Computed values

[r²SCAN+U] V2TaCeO6 [R3, #146]: shortest Ta–O distance = 1.95 Å, shortest V–O distance = 2.08 Å, shortest Ce–O distance = 2.29 Å
[DFT-r2SCAN] BiMg14Y [Amm2, #38]: minimum Mg–Mg interatomic distance = 3.12 Å, shortest Y–Bi distance = 3.17 Å
[r²SCAN+rVV10] BiRbSeS [R3m, #160]: shortest Bi–S distance = 2.87 Å, shortest Bi–Se distance = 2.95 Å, shortest Rb–S distance = 3.29 Å
[DFT-r2SCAN] AlPt5Fe4 [P4/mmm, #123]: shortest Pt–Al distance = 2.61 Å, shortest Fe–Pt distance = 2.68 Å
[DFT-r2SCAN] SnZn2Ti3 [Cmmm, #65]: minimum Zn–Zn interatomic distance = 2.71 Å, minimum Ti–Ti interatomic distance = 2.75 Å, shortest Ti–Sn distance = 2.89 Å
[DFT-r2SCAN] UCrSe3 [Pnma, #62]: shortest Cr–Se distance = 2.54 Å, shortest U–Se distance = 2.87 Å
[DFT-r2SCAN] GaTaSc [P4/nmm, #129]: minimum Ta–Ta interatomic distance = 2.78 Å, shortest Ta–Ga distance = 2.81 Å, shortest Sc–Ga distance = 2.83 Å
[r²SCAN+U] PuCd2Ag3O6 [C2/m, #12]: shortest Ag–O distance = 2.06 Å, shortest Pu–O distance = 2.16 Å, shortest Cd–O distance = 2.31 Å
[DFT-r2SCAN] Rb2Cu3AcF12 [R-3m]: shortest Cu–F distance = 1.87 Å, shortest Ac–F distance = 2.56 Å, shortest Rb–F distance = 2.70 Å
[DFT-r2SCAN] Al3RhSc3Si2 [P-62m, #189]: shortest Al–Si distance = 2.56 Å, shortest Rh–Al distance = 2.57 Å, shortest Sc–Rh distance = 2.76 Å
[DFT-r2SCAN] Np3RhRb2O12 [P-1, #2]: shortest Rh–O distance = 1.93 Å, shortest Np–O distance = 1.94 Å, shortest Rb–O distance = 3.22 Å
[r²SCAN+rVV10] Mo2SeS3 [P3m1, #156]: shortest Mo–S distance = 2.40 Å, shortest Mo–Se distance = 2.52 Å
[DFT-r2SCAN] YMg2Au4Zn [R-3m]: shortest Au–Zn distance = 2.68 Å, shortest Mg–Au distance = 2.75 Å, shortest Y–Au distance = 3.04 Å
[DFT-r2SCAN] V8Co [I4/mmm]: shortest V–Co distance = 2.54 Å, minimum V–V interatomic distance = 2.55 Å
[r²SCAN+rVV10] K6OCl4 [R-3c, #167]: shortest K–O distance = 2.54 Å, shortest K–Cl distance = 3.06 Å
[DFT-r2SCAN] Sc3PdLi3O8 [R-3m, #166]: shortest Pd–O distance = 2.02 Å, shortest Sc–O distance = 2.09 Å, shortest Li–O distance = 2.19 Å
[r²SCAN+U+rVV10] VPb2Cl6 [R-3, #148]: shortest V–Cl distance = 2.47 Å, shortest Pb–Cl distance = 2.92 Å
[r²SCAN+U] VMnLi2F6 [R3, #146]: shortest Li–F distance = 1.90 Å, shortest V–F distance = 2.08 Å, shortest Mn–F distance = 2.09 Å
[DFT-r2SCAN] MgTl2F8 [C2/m, #12]: shortest Mg–F distance = 1.92 Å, shortest Tl–F distance = 2.08 Å
[DFT-r2SCAN] NaKRb2H4 [Cmcm, #63]: shortest Na–H distance = 2.23 Å, shortest Rb–H distance = 2.76 Å, shortest K–H distance = 3.01 Å
[r²SCAN+U] NaScVF6 [P42nm]: shortest Sc–F distance = 2.02 Å, shortest V–F distance = 2.08 Å, shortest Na–F distance = 2.21 Å
[r²SCAN+rVV10] CsNaPtAs2 [Cmcm]: minimum As–As interatomic distance = 2.41 Å, shortest Pt–As distance = 2.51 Å, shortest Na–Pt distance = 2.97 Å, shortest Cs–As distance = 3.60 Å
[DFT-r2SCAN] Rb2Cu3RhF12 [R-3m]: shortest Cu–F distance = 1.89 Å, shortest Rh–F distance = 1.94 Å, shortest Rb–F distance = 3.02 Å
[DFT-r2SCAN] PtPd2Ti [P4/mmm, #123]: minimum Pd–Pd interatomic distance = 2.74 Å, shortest Ti–Pt distance = 2.74 Å